Calculated properties

| formula | space group | method | remark | ΔE_mix vs. C2/m CsMgTlTe2 and C2/m CsMgKTe2 [meV atom⁻¹] |
|---|---|---|---|---|
| Cs2Mg2KTlTe4 | Cm, No. 8 | r2SCANh | doubtful: it includes the strain energy of another functional's geometry | 5.153 |